{"formula": "triclinic ZnO3H4", "sg": "P1, No. 1", "xc": "a learned potential, harmonic, at constant volume, without any electrons' part, on a structure that the potential relaxed and DFT didn't", "harmonic heat capacity at 298 K by a learned potential [J/(mol K)]": 105.6}
{"formula": "orthorhombic BaCa2Ge4", "sg": "Immm, No. 71", "xc": "r2SCAN", "energy above the convex hull [meV atom⁻¹]": 41, "cohesive energy of the solid [eV per atom]": 3.76, "DOS at EF [per eV per atom]": 0.38, "band value of the electronic specific heat coefficient [mJ/(mol K²)]": 6.30, "crystal density [g/cc]": 4.61}
{"formula": "amorphous Ti62Nb23Sc10Zr5 oxide", "xc": "r²SCAN+rVV10", "remark": "a learned potential made the glass", "vibrational entropy at 300 K [k_B per atom]": 2.13, "zero-point vibrational energy [meV atom⁻¹]": 73.3}
{"formula": "tetragonal Zn2GeVAs4", "sg": "I-42m, No. 121", "xc": "PBEsol+DMFT", "remark": "not the ground state", "Sommerfeld coefficient γ [mJ/(mol K²)]": 22.136}
{"formula": "trigonal TaMoSi2C4", "sg": "P3m1, No. 156", "case": "P3m1-type order, 20% pairs of dissimilar atoms", "xc": "PBEsol+DMFT", "Sommerfeld coefficient γ [mJ/(mol K²)]": 7.816}
{"formula": "tetragonal YMg4Pt2", "sg": "P4_2/mnm, No. 136", "xc": "r2SCAN", "energy above the convex hull [meV atom⁻¹]": 73, "cohesive energy of the solid [eV per atom]": 3.91, "DOS at EF [per eV per atom]": 0.51, "band value of the electronic specific heat coefficient [mJ/(mol K²)]": 8.33, "crystal density [g/cc]": 6.81, "formation energy per atom including spin-orbit coupling [eV per atom]": -0.699}
{"formula": "orthorhombic SrLa5Zn6", "sg": "Cmmm, No. 65", "xc": "r2SCAN", "energy above the convex hull [meV atom⁻¹]": 22, "cohesive energy of the solid [eV per atom]": 2.82, "DOS at EF [per eV per atom]": 0.91, "band value of the electronic specific heat coefficient [mJ/(mol K²)]": 25.7, "crystal density [g/cc]": 6.05}
{"formula": "monoclinic Hf2MnGa6", "sg": "C2/m, No. 12", "xc": "r2SCAN", "energy above the convex hull [meV atom⁻¹]": 90, "cohesive energy of the solid [eV per atom]": 3.98, "DOS at EF [per eV per atom]": 0.34, "band value of the electronic specific heat coefficient [mJ/(mol K²)]": 7.20, "crystal density [g/cc]": 9.19, "formation energy per atom including spin-orbit coupling [eV per atom]": -0.311}
{"formula": "amorphous In48Ga28Zn24 oxide", "xc": "r²SCAN+rVV10", "remark": "a learned potential made the glass", "vibrational entropy at 300 K [k_B per atom]": 2.65, "zero-point vibrational energy [meV atom⁻¹]": 62.4}
{"formula": "tetragonal Hf2TiSb", "sg": "P4/mmm, No. 123", "xc": "PBEsol+DMFT", "Sommerfeld coefficient γ [mJ/(mol K²)]": 18.336}
{"formula": "tetragonal CeFe2Ge2", "sg": "I4/mmm, No. 139", "xc": "r2SCAN", "energy above the convex hull [meV atom⁻¹]": 2, "cohesive energy of the solid [eV per atom]": 4.66, "DOS at EF [per eV per atom]": 0.39, "band value of the electronic specific heat coefficient [mJ/(mol K²)]": 4.65, "crystal density [g/cc]": 7.49, "observed": "Sommerfeld coefficient = 210 mJ/(mol K²) (ThCr2Si2 type, approximate value, heavy fermion)"}
{"formula": "(110)-oriented cubic Sc2IrCo surface", "sg": "Fm-3m, No. 225", "case": "8.9 Å thin film", "xc": "PBEsol+DMFT", "Sommerfeld coefficient γ [mJ/(mol K²)]": 10.008}
{"formula": "tetragonal Ca2LaAgF8", "sg": "I4/mmm, No. 139", "xc": "r2SCAN", "constant-volume heat capacity at 50 K [J/(mol K)]": 53, "constant-volume heat capacity at 100 K [J/(mol K)]": 144, "constant-volume heat capacity at 200 K [J/(mol K)]": 238, "constant-volume heat capacity at 298 K [J/(mol K)]": 269, "constant-volume heat capacity at 600 K [J/(mol K)]": 292, "constant-volume heat capacity at 1000 K [J/(mol K)]": 296}
{"formula": "orthorhombic Ca2Cu5Zn5", "sg": "Pmmm, No. 47", "xc": "r2SCAN", "energy above the convex hull [meV atom⁻¹]": 0.0, "cohesive energy of the solid [eV per atom]": 2.80, "DOS at EF [per eV per atom]": 0.40, "band value of the electronic specific heat coefficient [mJ/(mol K²)]": 11.4, "crystal density [g/cc]": 6.33}
{"formula": "Co2NiB", "sg": "I-4", "xc": "PBEsol+DMFT", "Sommerfeld coefficient γ [mJ/(mol K²)]": 54.08}
{"formula": "tetragonal CrCo5As", "sg": "P4/mmm, No. 123", "xc": "r2SCAN", "energy above the convex hull [meV atom⁻¹]": 278, "cohesive energy of the solid [eV per atom]": 4.12, "DOS at EF [per eV per atom]": 0.80, "band value of the electronic specific heat coefficient [mJ/(mol K²)]": 13.23, "crystal density [g/cc]": 8.36}